First-principles data

| compound | symmetry | theory | result |
|---|---|---|---|
| orthorhombic PdMg5 | #51 | r2SCAN | energy above hull 52 meV/atom; cohesive energy 2.34 eV/atom; states at Fermi level 0.37 per eV per atom; unenhanced Sommerfeld coefficient 5.28 mJ/(mol K²); density 3.09 g/cm³ |
| Ti12PdAl3 | P4/mmm | r2SCAN | energy above hull 52 meV/atom; cohesive energy 4.70 eV/atom; states at Fermi level 0.99 per eV per atom; unenhanced Sommerfeld coefficient 37.3 mJ/(mol K²); density 4.79 g/cm³ |
| tetragonal RhLaAs | #109 | r2SCAN | energy above hull 0.0 meV/atom; cohesive energy 5.37 eV/atom; states at Fermi level 0.50 per eV per atom; unenhanced Sommerfeld coefficient 3.51 mJ/(mol K²); density 7.96 g/cm³ |
| trigonal ordered Ba0.75Ca0.25Zn2 | #156 | r2SCAN | energy above hull 73 meV/atom; cohesive energy 1.84 eV/atom; states at Fermi level 0.50 per eV per atom; unenhanced Sommerfeld coefficient 3.51 mJ/(mol K²); density 5.69 g/cm³ |
| orthorhombic Al2GaMg5 | #63 | r2SCAN | energy above hull 91 meV/atom; cohesive energy 2.30 eV/atom; states at Fermi level 0.41 per eV per atom; unenhanced Sommerfeld coefficient 7.84 mJ/(mol K²); density 2.55 g/cm³ |
| NaYbP2S6 | P-1 | r2SCAN | energy above hull 0.0 meV/atom; cohesive energy 3.74 eV/atom; states at Fermi level 0.53 per eV per atom; unenhanced Sommerfeld coefficient 12.4 mJ/(mol K²); density 3.31 g/cm³; formation energy with spin-orbit coupling -0.988 eV/atom |
| tetragonal ZnCu4Mn | #123 | r2SCAN | energy above hull 38 meV/atom; cohesive energy 3.42 eV/atom; states at Fermi level 0.28 per eV per atom; unenhanced Sommerfeld coefficient 3.96 mJ/(mol K²); density 8.38 g/cm³ |
| orthorhombic ZrCuKTeS2 | #63 | r2SCAN+rVV10 | energy above hull 37 meV/atom; cohesive energy 4.56 eV/atom; states at Fermi level 0.06 per eV per atom; unenhanced Sommerfeld coefficient 0.84 mJ/(mol K²); density 4.25 g/cm³; formation energy with spin-orbit coupling -1.276 eV/atom |
| monoclinic HoPm2Ce3N6 | #12 | r2SCAN | energy above hull 13 meV/atom; states at Fermi level 0.51 per eV per atom; unenhanced Sommerfeld coefficient 14.4 mJ/(mol K²); density 8.28 g/cm³; net moment without the 4f moments of Pm and Ho 0.00 μB per formula unit |
| monoclinic SnTl2TeSe | #11 | r2SCAN+rVV10 | energy above hull 20 meV/atom; cohesive energy 3.05 eV/atom; states at Fermi level 0.04 per eV per atom; unenhanced Sommerfeld coefficient 0.50 mJ/(mol K²); density 7.46 g/cm³; formation energy with spin-orbit coupling -0.332 eV/atom |
| monoclinic Au3Fr | #12 | r2SCAN | energy above hull 0.0 meV/atom; states at Fermi level 0.31 per eV per atom; unenhanced Sommerfeld coefficient 2.96 mJ/(mol K²); density 10.57 g/cm³; formation energy with spin-orbit coupling -0.240 eV/atom |
| monoclinic PtY4TeS2 | #10 | r2SCAN | energy above hull 83 meV/atom; cohesive energy 5.59 eV/atom; states at Fermi level 0.61 per eV per atom; unenhanced Sommerfeld coefficient 11.52 mJ/(mol K²); density 6.38 g/cm³; formation energy with spin-orbit coupling -1.787 eV/atom |
| Y5CuTe4 | I4/m | r2SCAN+rVV10 | energy above hull 33 meV/atom; cohesive energy 4.89 eV/atom; states at Fermi level 0.32 per eV per atom; unenhanced Sommerfeld coefficient 7.5 mJ/(mol K²); density 6.03 g/cm³; formation energy with spin-orbit coupling -1.296 eV/atom |
| Y6SbAs2P3 | C2/m | r2SCAN | energy above hull 28 meV/atom; cohesive energy 5.34 eV/atom; states at Fermi level 0.09 per eV per atom; unenhanced Sommerfeld coefficient 2.6 mJ/(mol K²); density 5.05 g/cm³; formation energy with spin-orbit coupling -1.748 eV/atom |
| tetragonal Zn3Zr2 | #127 | r2SCAN | energy above hull 29 meV/atom; cohesive energy 3.48 eV/atom; states at Fermi level 0.28 per eV per atom; unenhanced Sommerfeld coefficient 3.30 mJ/(mol K²); density 7.07 g/cm³ |
| orthorhombic Ag4CsCl7 | #71 | r2SCAN+rVV10 | energy above hull 16 meV/atom; cohesive energy 2.85 eV/atom; states at Fermi level 0.53 per eV per atom; unenhanced Sommerfeld coefficient 15.0 mJ/(mol K²); density 4.60 g/cm³ |
| tetragonal Al2Pd5La | #139 | r2SCAN | energy above hull 0.0 meV/atom; cohesive energy 4.85 eV/atom; states at Fermi level 0.29 per eV per atom; unenhanced Sommerfeld coefficient 5.44 mJ/(mol K²); density 9.11 g/cm³ |
| monoclinic Al3Zn2Ca2 | #12 | r2SCAN | energy above hull 71 meV/atom; cohesive energy 2.83 eV/atom; states at Fermi level 0.43 per eV per atom; unenhanced Sommerfeld coefficient 7.07 mJ/(mol K²); density 3.36 g/cm³ |
| hexagonal Sn4Pd6Sr | #187 | r2SCAN | energy above hull 8 meV/atom; cohesive energy 4.20 eV/atom; states at Fermi level 0.36 per eV per atom; unenhanced Sommerfeld coefficient 9.2 mJ/(mol K²); density 9.23 g/cm³; formation energy with spin-orbit coupling -0.614 eV/atom |
| Ba2Cu5Zn5 | Pmmm | r2SCAN | energy above hull 86 meV/atom; cohesive energy 2.65 eV/atom; states at Fermi level 0.47 per eV per atom; unenhanced Sommerfeld coefficient 13.2 mJ/(mol K²); density 6.98 g/cm³ |
| monoclinic FeCrB | #12 | r2SCAN | energy above hull 99 meV/atom; cohesive energy 4.97 eV/atom; states at Fermi level 0.51 per eV per atom; unenhanced Sommerfeld coefficient 3.63 mJ/(mol K²); density 7.00 g/cm³ |
| BaBiCr2O8 | C2/m | r2SCAN+U | energy above hull 122 meV/atom; states at Fermi level 0.29 per eV per atom; unenhanced Sommerfeld coefficient 8.2 mJ/(mol K²); density 4.51 g/cm³; formation energy with spin-orbit coupling -1.939 eV/atom |
| orthorhombic Al5Pd6Hf | #71 | r2SCAN | energy above hull 63 meV/atom; cohesive energy 4.91 eV/atom; states at Fermi level 0.36 per eV per atom; unenhanced Sommerfeld coefficient 10.3 mJ/(mol K²); density 8.81 g/cm³; formation energy with spin-orbit coupling -0.832 eV/atom |
| Mg3Cu13 | P4mm | r2SCAN | energy above hull 49 meV/atom; cohesive energy 3.51 eV/atom; states at Fermi level 0.25 per eV per atom; unenhanced Sommerfeld coefficient 9.4 mJ/(mol K²); density 7.45 g/cm³ |